formula; symmetry; system; theory; remark; result
Si₂CN₄; Pc, No. 7; tellurium substitutional on nitrogen (3-fold site), substituted fraction x = 1/16; PBEsol; -; "net spin magnetisation per cell 1 μ_B; largest on-site spin moment 0.226 μ_B"
UOS (uranium(IV) oxysulfide); P4/nmm, No. 129; bromine substitutional on sulfur, substituted fraction x = 1/8; PBEsol; -; "net spin magnetisation per cell 16.39 μ_B; largest on-site spin moment 1.676 μ_B"
hexagonal uranous-uranic oxide; -; hafnium substitutional on uranium, with 11.1% hafnium; r2SCAN; -; "net spin magnetisation per cell 4 μ_B; largest on-site spin moment 0.810 μ_B"
ordered In₀.₅Ga₀.₅S₀.₅Se₀.₅; C2/m, No. 12; germanium substitutional on gallium, substituted fraction x = 1/6; r2SCAN+D3(BJ); -; "net spin magnetisation per cell 1 μ_B; largest on-site spin moment 0.189 μ_B"
Mg₂TiO₄ (dimagnesium titanate); P4₁22, No. 91; bismuth substitutional on titanium, substituted fraction x = 1/4; r2SCAN; doubtful: the moment doesn't fit the electron count, so bands are partly filled on this k-mesh; "net spin magnetisation per cell 0.798 μ_B; largest on-site spin moment 0.144 μ_B"
wolframite-type magnesium wolframate; P2/c, No. 13; zirconium substitutional on tungsten, substituted fraction x = 1/4; r2SCAN; -; "net spin magnetisation per cell 2 μ_B; largest on-site spin moment 0.711 μ_B"
Mo₂VReTe₈; Imm2, No. 44; neutral tellurium vacancy (site 4 of 4), supercell size: 24 atoms; r2SCAN; doubtful: the moment doesn't fit the electron count, so bands are partly filled on this k-mesh; "net spin magnetisation per cell 1.5 μ_B; largest on-site spin moment 1.715 μ_B"
Al₃B₅N₅P₃; Cm, No. 8; neutral boron self-interstitial, supercell size: 32 atoms; rVV10; doubtful; "net spin magnetisation per cell 0.241 μ_B; largest on-site spin moment 0.059 μ_B"
SeO₂ (selenious anhydride); Pmc2₁, No. 26; antimony substitutional on selenium (site 2 of 2), substituted fraction x = 1/8; PBEsol+D3(BJ); -; "net spin magnetisation per cell 1 μ_B; largest on-site spin moment 0.187 μ_B"
BaTiN₂; P4/nmm, No. 129; neutral interstitial hydrogen, supercell size: 32 atoms; optB88-vdW; doubtful; "net spin magnetisation per cell 0.184 μ_B; largest on-site spin moment 0.024 μ_B"
GdCuO₂; P6₃/mmc, No. 194; europium substitutional on gadolinium, substituted fraction x = 1/8; r2SCAN; -; "net spin magnetisation per cell 55 μ_B; largest on-site spin moment 6.741 μ_B"
MnB2TiO6; R-3; neutral Ti-on-Mn antisite, 40-atom cell; r2SCAN+rVV10; -; "net spin magnetisation per cell 17 μ_B; largest on-site spin moment 4.359 μ_B"
Mo4S5Se2Te; -; Cl substituting for Se (site 2 of 2) in a sheet, 1 in 8; r2SCAN; -; "net spin magnetisation per cell 1 μ_B; largest on-site spin moment 0.647 μ_B"
Sr2H2BrI; P4mm; Te substituting for Br, 1 in 4; AM05; -; "net spin magnetisation per cell 0.926 μ_B; largest on-site spin moment 0.428 μ_B"
thortveitite-type scandium digermanate; C2/m, No. 12; lithium substitutional on germanium, substituted fraction x = 1/6; r2SCAN; -; "net spin magnetisation per cell 3 μ_B; largest on-site spin moment 0.695 μ_B"
MgPt2Ni; P4/mmm; neutral Ni vacancy, 32-atom cell; r2SCAN+rVV10; doubtful; net spin magnetisation per cell 8.183 μ_B